DFT results

formula & symmetry & method & remark & result \\
\hline
Mg$_2$Pd$_3$Sb & P$\bar{3}$m1 & HSE12 & - & cell volume V 99.26 Å³; number of formula units Z 1 \\
VRhPt & C2/m & r2SCAN meta-GGA & - & unit cell volume (12 atoms) 169.2 Å³ \\
Cu$_3$SbSe$_4$ & R3m & PET-MAD-S 1.6 (machine-learned potential) & - & cell volume (hexagonal axes) 542.5 Å³; number of formula units Z 3 \\
Sn$_2$Se$_3$ & R$\bar{3}$m & rVV10 & - & unit cell volume (hexagonal axes, 30 atoms) 838.6 Å³ \\
Ba$_4$YAsO$_8$ & Cmmm & r2SCAN meta-GGA & - & conventional cell volume 452.2 Å³; number of atoms in the cell 28; volume per atom 16.15 Å³ \\
Nb$_2$Co$_2$GaSb & I$\bar{4}$2d & DFT (PBEsol) & - & volume of the unit cell 385.2 Å³; number of atoms in the cell 24 \\
GdScP$_2$ & R$\bar{3}$m & DFT (PBEsol) & - & unit-cell volume (hexagonal axes, 12 atoms) 243.5 Å³; volume per atom 20.29 Å³ \\
Fe$_2$Ni$_5$Si & Pbam & r2SCAN meta-GGA & - & conventional cell volume 175.7 Å³; number of atoms in the cell 16 \\
rock-salt GeSe & Fm-3m & r2SCAN meta-GGA & - & cell volume 177.1 Å³; number of atoms in the cell 8; volume per atom 22.13 Å³ \\
MgPbSe$_2$ & I$\bar{4}$2d & DFT-LDA & - & volume of the conventional unit cell (Z = 4) 498.6 Å³ \\
TaV$_2$Pd$_2$ & Fmmm & PET-MAD-S 1.6 (machine-learned potential) & - & cell volume (Z = 4) 298.1 Å³ \\
BaH$_2$ & Pnma & optB88-vdW & - & unit-cell volume 218.4 Å³; number of atoms in the cell 12 \\
LiH$_3$NI & P2$_1$ & rev-vdW-DF2 & - & cell volume (Z = 2) 191.3 Å³; volume per atom 15.94 Å³ \\
Sr$_2$IrRuFe$_2$Pb$_4$ & C222 & HSE06 hybrid DFT & doubtful & unit-cell volume 485.2 Å³; number of atoms in the cell 20 \\
HfPd$_2$Au & Fmmm & DFT (PBEsol) & - & unit-cell volume (Z = 4) 258.4 Å³ \\
La$_5$YO$_9$ & P3m1 & MACE-MPA-0+D3(BJ) (machine-learned potential) & - & volume of the unit cell (Z = 1) 235.4 Å³ \\
GaAlO$_3$ & P2$_1$/m & DFT (PBEsol) & - & volume of the unit cell 107.5 Å³; number of atoms in the cell 10; volume per atom 10.75 Å³ \\
V$_2$O$_5$ & C2/m & r2SCAN+U+rVV10 & - & unit cell volume 349.7 Å³; number of formula units Z 4 \\
AgCrO2 & C2/m & r2SCAN meta-GGA & - & cell volume (Z = 2) 95.14 Å³ \\
Pd$_3$Pt$_3$Ag$_2$ & C2/m & r2SCAN meta-GGA & - & conventional cell volume (16 atoms) 249.0 Å³ \\
Nb$_4$O$_5$S$_5$ & P$\bar{1}$ & SevenNet-0 (machine-learned potential) & - & cell volume V (Z = 1) 320.6 Å³; volume per atom 22.90 Å³ \\
Sc$_3$Cu & Pnma & r2SCAN meta-GGA & - & unit cell volume 334.4 Å³; number of atoms in the cell 16; volume per atom 20.90 Å³ \\
Na$_9$PTe$_3$ & Pm$\bar{3}$m & PET-OMat-S (machine-learned potential) & - & unit cell volume 380.4 Å³; number of atoms in the cell 13 \\
Cd$_2$Ge$_2$SbP$_3$ & C2 & r2SCAN+rVV10 & - & unit cell volume 387.0 Å³; number of formula units Z 2 \\
ordered Ta$_{0.75}$Nb$_{0.25}$AsS & Pm & MACE-MPA-0 (machine-learned potential) & - & volume of the unit cell (12 atoms) 213.2 Å³ \\
TiNbRu$_3$Ga & Amm2 & MACE-MPA-0 (machine-learned potential) & - & volume of the conventional unit cell (12 atoms) 177.6 Å³ \\
BaAg2SnS4 & I222 & HSE06 hybrid DFT & - & unit cell volume 410.2 Å³; number of atoms in the cell 16 \\
ordered Mg$_{0.5}$Zn$_{0.5}$S$_{0.75}$Te$_{0.25}$ & Amm2 & PET-OMat-S (machine-learned potential) & - & volume of the unit cell (16 atoms) 384.4 Å³ \\
Pt$_2$AgGa$_2$ & P$\bar{3}$m1 & DFT-LDA & - & cell volume V 82.57 Å³; number of atoms in the cell 5 \\
Al7Se10 & R32 & HSEsol & - & unit cell volume (hexagonal axes) 2567 Å³; number of atoms in the cell 102 \\
Pb$_4$CdS$_3$Se$_2$ & I4mm & r2SCAN meta-GGA & - & volume of the unit cell (Z = 2) 533.4 Å³ \\
W$_3$VC$_2$N$_2$ & R$\bar{3}$m & PET-OMat-S (machine-learned potential) & - & unit cell volume (hexagonal axes, 24 atoms) 242.4 Å³; volume per atom 10.10 Å³ \\